Compound & Symmetry & Theory & Result \\
\hline
BaMg2In4Al & R-3m, no. 166 & DFT (r2SCAN) & E above hull 131 meV per atom; cohesive energy 2.55 eV/atom; Fermi-level density of states 0.39 per eV per atom; band-structure Sommerfeld coefficient γ_band 7.44 mJ/(mol K²); D_calc 5.12 g cm⁻³ \\
LaYRh4Si4 & P4/mmm, no. 123 & DFT (r2SCAN) & E above hull 1 meV per atom; cohesive energy 6.01 eV/atom; Fermi-level density of states 0.46 per eV per atom; band-structure Sommerfeld coefficient γ_band 10.8 mJ/(mol K²); D_calc 7.37 g cm⁻³ \\
MgZrPtZn & F-43m & DFT (r2SCAN) & E above hull 7 meV per atom; cohesive energy 4.36 eV/atom; Fermi-level density of states 0.46 per eV per atom; band-structure Sommerfeld coefficient γ_band 4.36 mJ/(mol K²); D_calc 9.09 g cm⁻³; formation energy with SOC -0.715 eV/atom \\
CrOsO4 & Cmmm, no. 65 & r2SCAN+U & E above hull 27 meV per atom; Fermi-level density of states 0.36 per eV per atom; band-structure Sommerfeld coefficient γ_band 5.04 mJ/(mol K²); D_calc 8.22 g cm⁻³; formation energy with SOC -1.713 eV/atom \\
BaPd4Pt & Cmmm & DFT (r2SCAN) & E above hull 0.0 meV per atom; cohesive energy 4.44 eV/atom; Fermi-level density of states 0.84 per eV per atom; band-structure Sommerfeld coefficient γ_band 11.88 mJ/(mol K²); D_calc 10.88 g cm⁻³; formation energy with SOC -0.417 eV/atom \\
LaRhCuGaSn & P4/nmm, no. 129 & DFT (r2SCAN) & E above hull 15 meV per atom; cohesive energy 4.56 eV/atom; Fermi-level density of states 0.45 per eV per atom; band-structure Sommerfeld coefficient γ_band 5.30 mJ/(mol K²); D_calc 8.05 g cm⁻³; formation energy with SOC -0.684 eV/atom \\
Ca2MnNi4Ge3 & P-4m2, no. 115 & DFT (r2SCAN) & E above hull 40 meV per atom; cohesive energy 4.24 eV/atom; Fermi-level density of states 0.50 per eV per atom; band-structure Sommerfeld coefficient γ_band 11.8 mJ/(mol K²); D_calc 6.05 g cm⁻³ \\
La3MgCo & C2/m, no. 12 & DFT (r2SCAN) & E above hull 74 meV per atom; cohesive energy 3.66 eV/atom; Fermi-level density of states 1.03 per eV per atom; band-structure Sommerfeld coefficient γ_band 12.10 mJ/(mol K²); D_calc 5.45 g cm⁻³ \\
YFe2SiP & I4mm, no. 107 & DFT (r2SCAN) & E above hull 154 meV per atom; cohesive energy 5.04 eV/atom; Fermi-level density of states 0.51 per eV per atom; band-structure Sommerfeld coefficient γ_band 5.95 mJ/(mol K²); D_calc 5.83 g cm⁻³ \\
Sr2ZnIn & Fm-3m, no. 225 & DFT (r2SCAN) & E above hull 40 meV per atom; cohesive energy 2.22 eV/atom; Fermi-level density of states 0.75 per eV per atom; band-structure Sommerfeld coefficient γ_band 7.04 mJ/(mol K²); D_calc 4.66 g cm⁻³ \\
BaLaGa4 & Immm & DFT (r2SCAN) & E above hull 47 meV per atom; cohesive energy 3.54 eV/atom; Fermi-level density of states 0.51 per eV per atom; band-structure Sommerfeld coefficient γ_band 7.26 mJ/(mol K²); D_calc 5.87 g cm⁻³ \\
ZrIr6Si4 & P-6m2, no. 187 & DFT (r2SCAN) & E above hull 17 meV per atom; cohesive energy 6.93 eV/atom; Fermi-level density of states 0.45 per eV per atom; band-structure Sommerfeld coefficient γ_band 11.8 mJ/(mol K²); D_calc 14.22 g cm⁻³; formation energy with SOC -0.803 eV/atom \\